First-principles data

Sr5N2Se2 in C2/m was studied in r2SCAN+rVV10, where its d_NN(Sr–N) equals 2.48 Å and its d_NN(Sr–Se) equals 3.04 Å.
Within r2SCAN, Y4AgZn3 in R-3m is found to have a d_NN(Y–Zn) of 3.04 Å and a d_NN(Y–Ag) of 3.11 Å.
Within r2SCAN, Zn6AuRh in Fmmm, No. 69 is found to have a d_NN(Rh–Zn) of 2.61 Å, a closest Zn–Zn contact distance of 2.66 Å and a d_NN(Au–Zn) of 2.70 Å.
HfC2N4 in Pbcn, No. 60 was studied in r2SCAN, where its d_NN(C–N) equals 1.19 Å and its d_NN(Hf–N) equals 2.09 Å.
Within r2SCAN, AlCo3Ti2 in Cmmm, No. 65 is found to have a d_NN(Ti–Co) of 2.51 Å and a d_NN(Co–Al) of 2.55 Å.
WCaF6 in R-3, No. 148 was studied in r2SCAN+U, where its d_NN(W–F) equals 1.98 Å and its d_NN(Ca–F) equals 2.25 Å.
Within r2SCAN+rVV10, AgCsBrF in P6_3mc, No. 186 is found to have a d_NN(Ag–F) of 2.25 Å, a d_NN(Ag–Br) of 2.72 Å and a d_NN(Cs–F) of 2.78 Å.
Within r2SCAN+U, orthorhombic perovskite PuSrO3 is found to have a d_NN(Pu–O) of 2.23 Å and a d_NN(Sr–O) of 2.51 Å.
Sn5PtCa3 in P-62m, No. 189 was studied in r2SCAN, where its d_NN(Pt–Sn) equals 2.89 Å, its d_NN(Ca–Pt) equals 3.06 Å and its closest Sn–Sn contact distance equals 3.06 Å.
Co6Cu2Sr7BaO24 in Amm2, No. 38 was studied in r2SCAN+U, where its d_NN(Co–O) equals 1.83 Å, its d_NN(Cu–O) equals 1.94 Å, its d_NN(Sr–O) equals 2.60 Å and its d_NN(Ba–O) equals 2.76 Å.
Within r2SCAN, IrK2H7 in C2/c, No. 15 is found to have a d_NN(Ir–H) of 1.61 Å and a d_NN(K–H) of 2.64 Å.
Within r2SCAN, PtRhMg6 in I4/mmm, No. 139 is found to have a d_NN(Mg–Pt) of 2.69 Å, a d_NN(Mg–Rh) of 2.69 Å and a closest Mg–Mg contact distance of 3.02 Å.
Within r2SCAN+rVV10, Fe2KRbS4 in C2, No. 5 is found to have a d_NN(Fe–S) of 2.22 Å, a d_NN(K–S) of 3.34 Å and a d_NN(Rb–S) of 3.36 Å.
Ag6La5Ba in Cmmm, No. 65 was studied in r2SCAN, where its d_NN(La–Ag) equals 3.22 Å and its d_NN(Ba–Ag) equals 3.44 Å.
Within r2SCAN, IrRuMn6 in P4/m, No. 83 is found to have a closest Mn–Mn contact distance of 2.62 Å, a d_NN(Mn–Ir) of 2.67 Å and a d_NN(Mn–Ru) of 2.67 Å.
Within r2SCAN, YMnInS3 in Cmcm is found to have a d_NN(Mn–S) of 2.35 Å, a d_NN(Y–S) of 2.74 Å and a d_NN(In–S) of 3.27 Å.